Task: estimate the DFT-r2SCAN result for Ir1 Mg2 Zn3 (No. 166).
Answer: ρλ product along the least favorable axis 16.6 ×10⁻¹⁶ Ω m²

Task: estimate the DFT-r2SCAN result for Ga2 Pd4 Sc1 Y1 (No. 187).
Answer: ρλ product along the least favorable axis 21.2 ×10⁻¹⁶ Ω m²

Task: estimate the r2SCAN+rVV10 result for La1 Ru1 Sb3 (No. 57).
Answer: ρλ product along the least favorable axis 107 ×10⁻¹⁶ Ω m²

Task: estimate the DFT-r2SCAN result for Co2 Fe1 Pd6 (No. 12).
Answer: ρλ product along the least favorable axis 13.4 ×10⁻¹⁶ Ω m² and degree of transport spin polarisation 68 %

Task: estimate the DFT-r2SCAN result for As3 Ti3 V2 (No. 193).
Answer: ρλ product along the least favorable axis 27.4 ×10⁻¹⁶ Ω m² and degree of transport spin polarisation -2 %

Task: estimate the DFT-r2SCAN result for Nb1 Ni1 Ru1 Zn1 (No. 119).
Answer: ρλ product along the least favorable axis 52.1 ×10⁻¹⁶ Ω m²

Q: What does DFT-r2SCAN give for Fe4 Nb1 Si2 (No. 136)?
A: The ρλ product along the least favorable axis is 17.8 ×10⁻¹⁶ Ω m² and the degree of transport spin polarisation is 27 %.

Q: What does DFT-r2SCAN give for Al7 Cu5 Zr1 (No. 44)?
A: The ρλ product along the least favorable axis is 27.0 ×10⁻¹⁶ Ω m².

Task: estimate the DFT-r2SCAN result for Co1 Ni1 V1 (No. 63).
Answer: ρλ product along the least favorable axis 105 ×10⁻¹⁶ Ω m²

Q: What does DFT-r2SCAN give for Nb1 Pt2 Rh4 (No. 1)?
A: The ρλ product along the least favorable axis is 18.6 ×10⁻¹⁶ Ω m².

Task: estimate the DFT-r2SCAN result for Co1 Ho1 Sn1 (No. 62).
Answer: ρλ product along the least favorable axis 44.3 ×10⁻¹⁶ Ω m²

Task: estimate the DFT-r2SCAN result for Ce3 Hf2 P6 Zr1 (No. 12).
Answer: ρλ product along the least favorable axis 27.4 ×10⁻¹⁶ Ω m² and degree of transport spin polarisation -53 %

Q: What does DFT-r2SCAN give for La8In3Ga (Cmc21)?
A: The ρλ product along the least favorable axis is 45.7 ×10⁻¹⁶ Ω m².

Q: What does DFT-r2SCAN give for As4 Cu2 Hf2 Pd2 Zr1 (No. 6)?
A: The ρλ product along the least favorable axis is 37.2 ×10⁻¹⁶ Ω m².

Q: What does DFT-r2SCAN give for Cu1 Ni2 Ti1 (No. 59)?
A: The ρλ product along the least favorable axis is 21.8 ×10⁻¹⁶ Ω m².

Task: estimate the DFT-r2SCAN result for C1 N3 O2 Ti6 (No. 12).
Answer: ρλ product along the least favorable axis 19.4 ×10⁻¹⁶ Ω m²